DFT results

- Hf4NbRh3 [Pmmm]: r2SCAN colour CIELAB (L*) 79, colour CIELAB (a*) 2, colour CIELAB (b*) 6, colour CIELAB (C*) 6
- ScHf3N4 [Pm-3m]: r2SCAN colour CIELAB (L*) 97, colour CIELAB (a*) -5, colour CIELAB (b*) 13, colour CIELAB (C*) 14
- Ga$_2$ZnAu$_2$Ca [P$\bar{3}$m1]: r2SCAN colour CIELAB (L*) 85, colour CIELAB (a*) -3, colour CIELAB (b*) 8, colour CIELAB (C*) 9
- antifluorite Be2B [Fm-3m]: r2SCAN colour CIELAB (L*) 98, colour CIELAB (a*) 0.00, colour CIELAB (b*) 0.00, colour CIELAB (C*) 0.00